1. In2Al5GaP6Sb2 (space group #6): PET-OMAD-S (machine-learned potential) unit cell volume 376.6 Å³, number of formula units Z 1, volume per atom 23.54 Å³
2. IrPdGeSi (space group #31): PET-OMat-S (machine-learned potential) unit cell volume (Z = 2) 124.1 Å³
3. TiOF (space group Pca21): r²SCAN+U unit cell volume (Z = 4) 125.8 Å³
4. LiVI3 (space group #194): B3LYP (remark: not the ground state) unit cell volume 401.3 Å³, number of formula units Z 2
5. NbP (space group I41md): LAK unit cell volume 132.4 Å³, number of formula units Z 4
6. ScZr4Co5 (space group #123): r²SCAN unit cell volume 163.8 Å³, number of atoms in the cell 10
7. Ga3Al2Sb4As (space group R3m): DFT-LDA unit cell volume (hexagonal axes) 807.7 Å³, number of atoms in the cell 30
8. Y2MnV2Si3O12 (space group #142): r²SCAN+U unit cell volume 1765 Å³, number of formula units Z 8
9. Ba3SnS4O (space group #160): GGA-PBEsol unit cell volume (hexagonal axes) 793.2 Å³, number of formula units Z 3, volume per atom 29.38 Å³
10. Mg2CdZnO4 (space group #25): GGA-PBEsol unit cell volume 83.55 Å³, number of formula units Z 1
11. L12 Pt3In: GGA-PBEsol unit cell volume 63.66 Å³, number of atoms in the cell 4
12. HfZrMo4 (space group #216): r²SCAN-L unit cell volume 437.2 Å³, number of atoms in the cell 24
13. Pd2I3Br (space group #81): r²SCAN unit cell volume 782.4 Å³, number of atoms in the cell 24
14. TaMn (space group #221): DFT-LDA unit cell volume (Z = 1) 27.03 Å³
15. MnP-type NiGe: PET-OMat-S (machine-learned potential) unit cell volume 109.1 Å³, number of formula units Z 4
16. Au2ZnAsS4 (space group I-42m): SG4 unit cell volume 341.0 Å³, number of atoms in the cell 16, volume per atom 21.32 Å³
17. MgMo6S8 (space group #2): r²SCAN unit cell volume (Z = 1) 291.8 Å³
18. RbPtO6I (space group #149): vdW-DF unit cell volume 163.3 Å³, number of atoms in the cell 9
19. BeZnSi2As4 (space group P1): HSE unit cell volume (24 atoms) 484.1 Å³
20. Cu2InSnSb2 (space group #160): OFR2 (remark: doubtful: it relaxed to a cell whose proportions differ from the given one's by over 8%) unit cell volume (hexagonal axes, 18 atoms) 402.1 Å³, volume per atom 22.34 Å³
21. Mn2WSi (space group #123): r²SCAN unit cell volume 47.76 Å³, number of formula units Z 1
22. NbPdPt (space group I4mm): HSE unit cell volume (6 atoms) 95.45 Å³
23. cubic Hf3N4 (space group #220): revPBE+D3 unit cell volume 296.2 Å³, number of formula units Z 4
24. CoSn8 (space group P-62m): r²SCAN unit cell volume (Z = 1) 226.9 Å³